Compound	Symmetry	System	Method	Remark	Result
Ti2Ag	I4/mmm	dilute Ta solute	DFT-r2SCAN	it replaces Ti	E$_{sol}$ at the solubility limit 0.52 eV; volume change 0.9 Å³ per solute atom
YNiGa2	Cmcm	dilute Al solute	DFT-r2SCAN	it replaces Ga	E$_{sol}$ at the solubility limit 0.24 eV; volume change 0.9 Å³ per solute atom
MnAl6	Cmcm	dilute Ir solute	DFT-r2SCAN	it replaces Mn	E$_{sol}$ at the solubility limit 0.04 eV; volume change -0.6 Å³ per solute atom
Co23B6	Fm-3m	dilute O solute on B's site	DFT-r2SCAN	-	E$_{sol}$ at the solubility limit 3.79 eV; volume change 2.5 Å³ per solute atom; impurity moment μ$_{imp}$ 0.2 μB
AlB2-type ZrB2	P6/mmm	dilute Si solute	DFT-r2SCAN	it replaces B	E$_{sol}$ at the solubility limit 1.58 eV; volume change 8.7 Å³ per solute atom; strongest solute–vacancy binding energy among neighboring sites 1.35 eV
kagome Fe3Sn2	R-3m	dilute Al solute	DFT-r2SCAN	it replaces Sn	E$_{sol}$ at the solubility limit 0.42 eV; volume change -5.9 Å³ per solute atom; impurity moment μ$_{imp}$ -0.2 μB
Cu3SbSe4	I-42m	dilute Pd solute	DFT-r2SCAN	it replaces Sb	E$_{sol}$ at the solubility limit 0.65 eV; volume change -17.0 Å³ per solute atom
cubic Pd$_{16}$S$_7$	I$\bar{4}$3m	Al in dilute solid solution	DFT-r2SCAN	it replaces Pd	E$_{sol}$ at the solubility limit 0.81 eV; volume change 0.1 Å³ per solute atom